Simulation summary

formula, symmetry, method, interband ε2 (3 eV), interband ε2 (5 eV)
La2AuIn7, P4mm, r2SCAN, 15, 4.7